Ca2O10Si2SnTi [P-1] by r²SCAN+rVV10 => heat of formation -3.09 eV/atom
Fe3In2La5 [I213] by r2SCAN => heat of formation -0.02 eV/atom